CoAl₂O₄(110) on an InGaSb₂(100) [zincblende (110)] substrate by r2SCAN+rVV10 -> work of separation W_sep 0.64 J m-2, shortest distance across the interface 2.11 angstrom, interface dipole -0.44 eV
C2/c SrSiO3(10-1) on Pnma CuSbS2(001) by r2SCAN+rVV10 -> work of separation W_sep 0.541 J m-2, shortest distance across the interface 1.99 angstrom, interface dipole -0.685 eV
Fm-3m Ag(100) on P42/mnm SnO2(110) by r2SCAN+rVV10 (remark: this method failed a lab check: work of separation) -> work of separation W_sep 1.30 J m-2
Ir(110) on a Ra(110) substrate by r2SCAN+rVV10 -> work of separation W_sep 2.82 J m-2, shortest distance across the interface 3.07 angstrom, contact potential difference Φ(film) − Φ(substrate) 2.93 eV